Calculated properties

- CaBiVO5 (space group P-1): r²SCAN conventional cell volume (16 atoms) 236.0 Å³
- Rh2CdGa3 (space group Fmmm): PET-MAD-S 1.6 (machine-learned potential) conventional cell volume (24 atoms) 426.1 Å³, volume per atom 17.76 Å³
- ZnIn2S4 (space group R-3m): GGA-PBE conventional cell volume (hexagonal axes) 484.7 Å³, number of formula units Z 3
- MnPtF6 (space group R-3): r²SCAN+U conventional cell volume (hexagonal axes) 317.8 Å³, number of atoms in the cell 24, volume per atom 13.24 Å³